| formula | space group | method | mixing energy relative to ZnSe and CdSe in the P42/mnm structure [meV per atom] |
|---|---|---|---|
| Zn3CdSe4 | Amm2 | vdW-DF-cx | 9.791 |